{"compound": "MgMnSe2", "space_group": "P-4m2", "method": "r2SCAN+rVV10", "CBM effective mass [mₑ]": 0.78}
{"compound": "BiInPt5", "space_group": "P4/mmm", "method": "DFT (r2SCAN)", "n(Bi 6s) per atom summed over filled states": 1.7, "EF-referenced center of mass of the occupied Bi 6s partial DOS [eV]": -11.88, "n(Bi 6p) per atom summed over filled states": 3.2, "EF-referenced center of mass of the occupied Bi 6p partial DOS [eV]": -4.24}